Compound & Space group & Method & Remark & Result \\
\hline
C6H4AgNO2 & P2_1/c & r2SCAN+rVV10 shifted to the HSE06 gap & - & onset of direct absorption at 1 per μm 3.74 eV; calculated onset above band gap 0.08 eV; onset of direct absorption at 10 per μm 4.82 eV; direct absorption at 589 nm 0.00 per μm; efficiency of an ideal solar cell 0.5 μm thick by direct absorption 0.4 % \\
MnS2 & R-3m & vdW-DF-cx & - & net moment 0.9 μB/atom \\
HfTi5C4 & C2/m & DFT (r2SCAN) & - & plasma frequency 2.14 eV; rms Fermi velocity 2.01 ×10⁵ m/s; resistivity times mean free path 25.9 ×10⁻¹⁶ Ω m²; lowest plasma frequency 1.64 eV; highest plasma frequency 2.76 eV; resistivity times mean free path along best axis 17.4 ×10⁻¹⁶ Ω m² \\
ZnGa2Se2S2 & P1 & DFT (r2SCAN) & signs depend on the cell's orientation & Pockels coefficient (r52) 2.94 pm/V; Pockels coefficient (r41) 2.93 pm/V; Pockels coefficient (r63) 2.87 pm/V; Pockels coefficient (r43) 0.53 pm/V; Pockels coefficient (r32) 0.44 pm/V; Pockels coefficient (r22) 0.36 pm/V \\